{"compound": "NiRh3AlSi3", "space_group": "P2_1", "method": "r2SCAN meta-GGA", "unit cell volume (Z = 2) [Å³]": 203.2}
{"compound": "Hf3SnO8", "space_group": "P-43m", "method": "DFT (PBE)", "unit cell volume (12 atoms) [Å³]": 134.7}
{"compound": "Ni4Al3Ge", "space_group": "R-3m", "method": "r2SCAN meta-GGA", "unit cell volume (hexagonal axes, 24 atoms) [Å³]": 283.2}
{"compound": "LiBGeO4", "space_group": "I-4", "method": "PET-OMat-S+D3(BJ) (machine-learned potential)", "unit cell volume [Å³]": 141.0, "number of atoms in the cell": 14}